First-principles data

PBE predicts that Sn6Ir7Zr4 (Im-3m) has a density of 12.60 g/cm3, an E_coh per atom of 6.10 eV/atom and a Fermi-level density of states of 0.32 per eV per atom.

r2SCANh gives CdCaO2 (I4_1/amd) a ΔEf of -2.2 eV/atom.